DFT results

hexagonal Si3N4 (11-20) with a tetragonal AgInS2 (101) overlayer by r²SCAN+rVV10 with HSE06 band edges => barrier height for holes going from AgInS2 to Si3N4 2.12 eV, barrier height for electrons going from Si3N4 to AgInS2 -2.21 eV
V2Cr3Ru (space group R-3m), on the lattice of Ta2Cr3Ru by MS0 => net magnetization 0.2 μ_B/atom
PtS2 (space group P63mc), at 600 K by r²SCAN+rVV10 => lattice thermal conductivity (kL) 42 W m-1 K-1, lattice contribution to thermal conductivity in the isotopically pure limit 43 W m-1 K-1, lattice thermal conductivity at a grain size of 100 nm 20 W m-1 K-1, lattice thermal diffusivity αL 20 mm²/s, heat capacity at constant volume (Cv) 2.07 MJ/(m³ K), specific-heat-weighted anharmonic phonon linewidth in percent of frequency 0.63
Nb3Ga (space group P42/n) by DFT-PBEsol => formation energy from the elements -0.2 eV/atom
CrCl3 (space group C2/m) by DFT (LDA) => formation energy from the elements -1.3 eV/atom; vs measured: formation enthalpy -136.2 kcal/mol (violet form)
NiPd2Pt2 (space group I4/mmm) by DFT-r2SCAN => stiffness matrix element C11 366 GPa, stiffness matrix element C12 122 GPa, stiffness matrix element C13 181 GPa, stiffness matrix element C33 278 GPa, stiffness matrix element C44 99.4 GPa, stiffness matrix element C66 61.4 GPa
SrCa3Ni (space group P-1) by Meep, on r²SCAN => wire-grid polarisation extinction ratio for 365 nm light 9.1 dB, wire-grid polarizer transmittance at 365 nm 51 %
Cu2AmO2(PO4)2 (space group C2/m) by DFT-r2SCAN => formation energy from the elements -1.9 eV/atom
Cs2SnW3O12 (space group C2) by DFT-r2SCAN => shortest W–O bond length 1.80 Å, shortest Sn–O bond length 2.04 Å, shortest Cs–O bond length 3.09 Å
YRhInAl4 (space group P4/mmm) by DFT-r2SCAN => reflectance at a wavelength of 450 nm 48 %, reflectance at a wavelength of 550 nm 51 %, reflectance at a wavelength of 633 nm 48 %, reflectance at a wavelength of 650 nm 49 %
ZrPd (space group Cmcm) by rev-vdW-DF2 => cell parameter a 3.357 Å, lattice parameter b 10.353 Å, unit-cell edge length c 4.349 Å
Gd12Mg3Al10Si6O48 (space group R-3) by DFT-r2SCAN => mass density 5.86 g/cm^3, decomposition energy ΔEd (compound minus competing phases) 38 meV per atom, crystal binding energy relative to isolated atoms 6.63 eV/atom
orthorhombic GeS (100) with a hexagonal Mg3BN3 (10-12) overlayer by r²SCAN+rVV10 with HSE06 band edges => barrier height for holes going from Mg3BN3 to GeS -0.98 eV, barrier height for electrons going from GeS to Mg3BN3 -0.09 eV
CaSiN2 (space group Pbca) by DFT-r2SCAN => high-frequency dielectric constant ε∞ 4.62, lattice contribution to the static dielectric constant 10.1, refraction index 2.15, double refraction 0.016, sub-gap reflectivity R 0.133, electronic polarizability volume 6.30 Å³ per formula unit
Cu4FeTiO6 (space group Cm) by r²SCAN+U => shear modulus of elasticity 37 GPa, Young's modulus of elasticity 101 GPa
Sc4SeS5 (space group C2/m) by r²SCAN+SOC (remark: The undoped crystal's own electrons and holes change the coefficient by 10 μV/K or more up to 10¹⁹ per cm³ at 600 K and up to 10²⁰ at 900 K, and the second set's often at heavier doping and lower temperature too. Those values, of which some even have their sign reversed, hang on the gap, and on giving electrons and holes the same relaxation time. r2SCAN usually makes a gap too narrow. HSE06 gives these bands a gap of 0.95 eV) => undoped electrical conductivity over relaxation time at room temperature 0.0011 ×10¹⁸ per Ω m s, undoped electrical conductivity over relaxation time at 600 K 0.16 ×10¹⁸ per Ω m s, undoped electrical conductivity over relaxation time at 900 K 1.0 ×10¹⁸ per Ω m s
SrRh6SiAs3 (space group P-6m2), (11-20)-oriented surface, outermost layer As, subsurface 2 Rh by DFT-r2SCAN => azimuthally averaged tensile surface stress 2.1 N/m
Ca2Mg3Zn (space group P63/mmc) by DFT-r2SCAN => formation energy from the elements -0.2 eV/atom
Ca2AuGe2 (space group C2/m) by PET-MAD-S 1.6 (machine-learned potential) => average volume per atom 23 Å3/atom
Rb2CuCl3 (space group Pnma), CB electrons by HSE06+SOC => Seebeck coefficient S at T = 600 K and doping concentration 1e+18 cm⁻³ -473 μV/K, Seebeck coefficient S at T = 600 K and doping concentration 1e+19 cm⁻³ -279 μV/K, Seebeck coefficient S at T = 600 K and doping concentration 1e+20 cm⁻³ -115 μV/K
Fe2Mn5CoAl4 (space group I4mm) by MACE-MPA-0 (machine-learned potential) => average volume per atom 12 Å3/atom
CsCuZrSeS2 (space group Cmcm) by r²SCAN+rVV10 => effective mass of electrons along the crystallographic a axis 0.31 m0, electron effective mass along [001] 9.0 m0, effective electron mass in the b direction 12 m0
Sr2PdSn2O8 (space group C2/m), at 300 K by DFT-r2SCAN => median phonon mean free path for heat conduction 81 nm, median velocity of the phonons responsible for heat conduction 2.9 km/s, τ_median of heat-conducting phonons 25 ps
VCrB4 (space group Immm) by DFT-r2SCAN => stiffness matrix element C11 641 GPa, stiffness matrix element C12 101 GPa, stiffness matrix element C13 118 GPa, stiffness matrix element C22 642 GPa, stiffness matrix element C23 77.7 GPa, stiffness matrix element C33 329 GPa